- Sc2RuGa (#225): GGA-PBE unit-cell volume 282.1 Å³, number of formula units Z 4
- Mg2Sn2As3P (C2): r2SCAN+rVV10 unit-cell volume 426.9 Å³, number of formula units Z 2
- MoPd (#51): r²SCAN unit-cell volume 60.09 Å³, number of formula units Z 2
- FeNbO4 (#30): Hartree-Fock (remark: not the ground state) unit-cell volume 132.0 Å³, number of formula units Z 2
- titanite (CaTiSiO5) (#15): PBE0 unit-cell volume (32 atoms) 368.0 Å³, volume per atom 11.50 Å³
- Hg4TeSe2S (#121): r2SCAN+rVV10 unit-cell volume 471.2 Å³, number of atoms in the cell 16
- Ni3VO5 (#11): r2SCAN+U unit-cell volume (Z = 8) 716.4 Å³
- PtAu4 (#87): EAM (force field) unit-cell volume 173.9 Å³, number of atoms in the cell 10